DFT results

Within r²SCAN, CsYH$_4$ (P4/mbm) is found to have a volume of the conventional unit cell (12 atoms) of 248.2 Å³.

Within OFR2, Cu$_2$SbTe (Amm2) is found to have a volume of the conventional unit cell of 164.7 Å³ and a number of atoms in the cell of 8.